First-principles data

| Crystal | Space group | Method | Result |
|---|---|---|---|
| AlAs/In0.8125Al0.0625Ga0.125As0.25P0.75, pseudomorphic on In0.8125Al0.1875P(001) | - | HSE06 + SOC | CBM of In0.8125Al0.0625Ga0.125As0.25P0.75 relative to AlAs -0.345 eV; VBM of AlAs relative to In0.8125Al0.0625Ga0.125As0.25P0.75 -0.110 eV; calculated band gap E_g of AlAs 1.77 eV; calculated band gap E_g of In0.8125Al0.0625Ga0.125As0.25P0.75 1.31 eV |
| BiSnF5 | C2/c | r2SCAN | hull distance 93 meV atom⁻¹; cohesive energy E_c 3.85 eV atom⁻¹; ρ 5.01 g/cm3; formation energy with SOC -2.340 eV atom⁻¹ |
| Cl4KLiSr | P21/m | r²SCAN+rVV10 | average K Bader charge 0.87 e; average Li Bader charge 0.89 e; average Sr Bader charge 1.63 e; average Cl Bader charge -0.85 e |
| Ga2LiNaO12Si4 | C2 | r2SCAN | energy spacing of the two uppermost valence bands 0.07 eV |
| O12PuTa4 | I4/mmm | r2SCAN | minimum Ta–O interatomic distance 1.94 angstrom; minimum Pu–O interatomic distance 2.39 angstrom |
| PdAg2Sn4 | C2/m | r2SCAN | volume 22 Å^3/atom |
| Y3Au4As4 | Immm | PET-OMat-S (machine-learned potential) | volume 22 Å^3/atom |
| Co2NiRu5 | I4/mmm | PBEsol | lowest optical phonon frequency at Γ (imaginary shown as negative) 130.1 cm-1 |